Within r2SCAN with spin–orbit coupling, Ca2 Ce1 S4 (#55) is found to have an energy separation of the spin-split valence bands of 0.00 meV, a valence-band linear Rashba/Dresselhaus spin-splitting coefficient of 0.00 eV Å, a conduction-band spin splitting of 0.00 meV and a k-linear conduction-band spin-splitting coefficient of 0.00 eV Å.
C19H15NO2 (#2) was studied in r2SCAN with spin–orbit coupling, where its energy separation of the spin-split valence bands equals 0.00 meV, its valence-band linear Rashba/Dresselhaus spin-splitting coefficient equals 0.00 eV Å, its conduction-band spin splitting equals 0.00 meV and its k-linear conduction-band spin-splitting coefficient equals 0.00 eV Å.